First-principles data

1. Pb3Zn17S17 (P3m1): r2SCAN unit cell volume (Z = 2) 1531 Å³, volume per atom 20.69 Å³
2. Zr2WAl2 (P4/mbm, tetragonal): HSE12s cell volume 183.6 Å³, number of atoms in the cell 10, volume per atom 18.36 Å³
3. Be8HfNb3 (Fmmm): r2SCAN conventional cell volume (48 atoms) 573.2 Å³
4. ZrNbCl6 (Fm-3m, cubic): RPBE conventional cell volume 979.1 Å³, number of formula units Z 4
5. In2GaYN4 (Pm): MACE-MPA-0 (machine-learned potential) unit cell volume 123.8 Å³, number of formula units Z 1
6. ZnSe (R3m, rhombohedral): SevenNet-0+D3(BJ) (machine-learned potential) unit cell volume (hexagonal axes, Z = 15) 682.6 Å³
7. Pb3SnSe4 (Cmmm, orthorhombic): PBEsol volume of the conventional unit cell (Z = 2) 445.7 Å³
8. Ca2Sn4SeS5 (Cmmm, orthorhombic): PET-OMat-S (machine-learned potential) volume of the unit cell 603.1 Å³, number of formula units Z 2
9. LuOCl (P4/nmm): HSE06 volume of the unit cell (Z = 2) 112.3 Å³
10. GeSi6C7 (R3m, rhombohedral): GFN1-xTB (tight binding) volume of the unit cell (hexagonal axes) 522.2 Å³, number of formula units Z 3
11. FrAg3S2 (P-3m1): LDA+SOC cell volume (Z = 1) 170.6 Å³
12. Pr2PdGa7 (P-4m2, tetragonal): PBEsol volume of the conventional unit cell (Z = 1) 190.3 Å³
13. wurtzite BeSe (P63mc): MACE-MPA-0 (machine-learned potential) conventional cell volume 71.62 Å³, number of atoms in the cell 4, volume per atom 17.90 Å³
14. Ir2Mo3O12 (Ia-3d, cubic): r2SCAN+U conventional cell volume (Z = 8) 2111 Å³
15. Na2TiGeO5 (P4/nmm, tetragonal): r2SCAN cell volume (18 atoms) 227.0 Å³
16. LuZnSn2 (P4/nmm, tetragonal): HISS unit-cell volume (Z = 2) 178.7 Å³
17. LaRh2Te2 (P4/nmm): r2SCAN unit cell volume (Z = 2) 222.6 Å³
18. Ni12MgSi3 (P4/mmm, tetragonal): BEEF-vdW conventional cell volume (16 atoms) 179.6 Å³, volume per atom 11.22 Å³
19. CdHgSSe (R3m, rhombohedral): PBEsol volume of the conventional unit cell (hexagonal axes) 321.7 Å³, number of formula units Z 3
20. RbKS (Pnma, orthorhombic): MS-PBEl volume of the unit cell (Z = 4) 417.1 Å³
21. BeZnTe2 (P-4m2, tetragonal): PET-OMAD-S+D3(BJ) (machine-learned potential) cell volume (4 atoms) 96.25 Å³, volume per atom 24.06 Å³
22. Ca2AlTaO6 (I4/m, tetragonal): LDA unit cell volume 215.6 Å³, number of formula units Z 2
23. GeHfO4 (Cmmm, orthorhombic): PBE unit cell volume (12 atoms) 136.3 Å³
24. Au3Sb4P8IF48 (P-1, triclinic): HSE06+D3 volume of the unit cell (Z = 1) 1069 Å³, volume per atom 16.70 Å³
25. SnGe5 (C2/m, monoclinic): r2SCAN unit cell volume 593.4 Å³, number of formula units Z 4
26. Nb3CN2 (P-62m, hexagonal): TM conventional cell volume (6 atoms) 65.86 Å³
27. Hf2FeCd (P4/mmm, tetragonal): PBEsol unit-cell volume (4 atoms) 70.74 Å³
28. TmOs3B2 (P6/mmm, hexagonal): r2SCAN volume of the unit cell 78.84 Å³, number of formula units Z 1
29. hieratite (K2SiF6): PBEsol conventional cell volume (36 atoms) 529.2 Å³
30. MgGeO3 (Cm, monoclinic): PBEsol unit cell volume (Z = 4) 216.4 Å³
31. MgCd2Zn2S5 (R3m, rhombohedral): PBE cell volume (hexagonal axes) 692.0 Å³, number of formula units Z 3
32. WTaSiN (Pmm2, orthorhombic): PBE volume of the conventional unit cell (Z = 1) 53.51 Å³